DFT results

Compound, Symmetry, Functional, "Cell volume V (hexagonal axes, Z = 3) [Å³]"
BiMn₂InO₆, R3, CHGNet 0.3.0 (machine-learned potential), 377.9